C13H9BF2N2S (space group Cc, monoclinic) / r2SCAN / r2SCAN gap without the coupling 1.83 eV
SiH2Cl6 (space group C2/c, monoclinic) / r2SCAN / r2SCAN gap without the coupling 6.18 eV
C15H9BrMnN3O3 (space group P-1, triclinic) / r2SCAN / r2SCAN gap without the coupling 2.19 eV
InCuLa2S5 (space group Pnma, orthorhombic) / r2SCAN / r2SCAN gap without the coupling 1.17 eV